Computed values

crystal & symmetry & case & functional & remark & result \\
\hline
Mg₂Ir₅AlB₂ & P4/mbm, tetragonal & - & r2SCAN + spin-orbit coupling & The undoped crystal's own electrons and holes change the coefficient by 10 μV/K or more up to 10²¹ per cm³ at 300 K, up to 10²¹ at 600 K and up to 10²¹ at 900 K, and the second set's often at heavier doping and lower temperature too. Those values hang on the overlap, and on giving electrons and holes the same relaxation time. r2SCAN can close a real gap & intrinsic σ/τ along the a axis at 300 K 190 ×10¹⁸ per Ω m s; intrinsic σ/τ along the a axis at 600 K 190 ×10¹⁸ per Ω m s; intrinsic σ/τ along the a axis at 900 K 190 ×10¹⁸ per Ω m s; c-axis electrical conductivity per relaxation time σ/τ of the undoped material at 300 K 610 ×10¹⁸ per Ω m s; c-axis electrical conductivity per relaxation time σ/τ of the undoped material at 600 K 610 ×10¹⁸ per Ω m s; c-axis electrical conductivity per relaxation time σ/τ of the undoped material at 900 K 600 ×10¹⁸ per Ω m s \\
CdCl₂(0001) grown on SmSI(0001) & - & - & r2SCAN+rVV10 with HSE06 band edges & 4f levels left out & valence band offset (CdCl₂ relative to SmSI) -2.19 eV; conduction band offset (CdCl₂ relative to SmSI) -0.507 eV \\
Bi₃SbS₃Te₃ & Cm, monoclinic & neutral Cu in an interstitial position (Cuᵢ), cell size N_atoms = 30 & r2SCAN+D3(BJ)-ATM & doubtful & M_tot per cell 0.333 μB; max. atomic spin moment ms 0.050 μB \\
Cs₅TlCl₆ & C2/m, monoclinic & - & r2SCAN shifted to the HSE06 gap + spin-orbit coupling & - & refractive index n (λ → ∞) 1.66; electronic dielectric constant 2.74; real refractive index (589 nm) 1.68; birefringence Δn at long wavelengths 0.001; birefringence (λ = 589 nm) 0.001; Abbe number 33 \\